Calculated properties

Compound	Space group	Theory	Result
RbZn2MnCl8	P-1	r²SCAN+U+rVV10	saturation magnetisation μ_0M_s 0.16 T
Zr8MoSn2	Immm	DFT-r2SCAN	saturation magnetisation μ_0M_s 0.023 T; spin polarization P at the Fermi energy -10 %
Ca5ZnGa2	I4/mcm	DFT-r2SCAN	saturation magnetisation μ_0M_s 0.041 T; spin polarization P at the Fermi energy -6 %
Cs2GeVF6	Fm-3m	r²SCAN+U	saturation magnetisation μ_0M_s 0.21 T
Cu3SnO4	I-42m	r²SCAN+U	saturation magnetisation μ_0M_s 0.12 T; spin polarization P at the Fermi energy -92 %
CeIn3Br6	P21/c	r²SCAN+U	saturation magnetisation μ_0M_s 0.031 T
V5Cr4Au	P4/mmm	DFT-r2SCAN	saturation magnetisation μ_0M_s 0.015 T; spin polarization P at the Fermi energy 74 %
V6Ga5	P63/mmc	DFT-r2SCAN	saturation magnetisation μ_0M_s 0.031 T; spin polarization P at the Fermi energy -13 %